DFT results

InGaPSb (space group Pmm2)
functional: DFT-r2SCAN
volume of the conventional unit cell: 216.9 Å³
number of atoms in the cell: 8

InTaSe4 (space group P2/c)
functional: SevenNet-l3i5 (machine-learned potential)
unit cell volume (Z = 2): 307.7 Å³

CoPd intermetallic (space group P-6m2)
functional: DFT-PBEsol
unit cell volume (2 atoms): 25.50 Å³
volume per atom: 12.75 Å³

magnesium nickel platinum oxide MgNiPt$_{2}$O$_{6}$ (space group R3)
functional: r²SCAN+U
unit cell volume (hexagonal axes): 314.1 Å³
number of formula units Z: 3